Calculated properties

monoclinic Cs2USb2S6 (C2/m) by r2SCAN+rVV10 -> energy above the convex hull 138 meV per atom, cohesive energy of the solid 3.88 eV per atom, density ρ 4.24 g/cc, formation energy with SOC -1.016 eV per atom
Cs5CuBi2 (R-3m) by r2SCAN+rVV10 -> energy above the convex hull 31 meV per atom, cohesive energy of the solid 2.09 eV per atom, density ρ 5.29 g/cc, formation energy with SOC -0.437 eV per atom
hexagonal molybdenum diselenide (MoSe2) (P-6m2) by r2SCAN+rVV10 -> energy above the convex hull 26 meV per atom, cohesive energy of the solid 4.53 eV per atom, density ρ 6.23 g/cc [experiment: MoSe2 (2H, P63/mmc): density = 6.9 g/cm³; MoSe2 (P63/mmc): cohesive energy = 4.55 eV per atom (heats of formation)]
trigonal TlErMo2O8 (P-3m1) by r2SCAN meta-GGA (remark: 4f levels left out) -> energy above the convex hull 26 meV per atom, density ρ 4.98 g/cc, formation energy with SOC -2.421 eV per atom